DFT results

* Ba35O36Zn (P3m1, trigonal): r2SCAN0 calculated density 6.21 g/cc, energy relative to competing phases 42 meV atom⁻¹